Simulation summary

Ga4Ag8Sr (I4/mmm, No. 139) by derived from r2SCAN and from the RPA on the volume (on r2SCAN's orbitals) → RPA contraction 0.7 %